Simulation summary

With r2SCAN, we obtain for rhombohedral CaF3In (R3m, #160) (T = 300 K) a frequency at 50% cumulative lattice thermal conductivity for 100 nm grains of 47 1/cm and a frequency at 90% cumulative lattice thermal conductivity for 100 nm grains of 223 1/cm.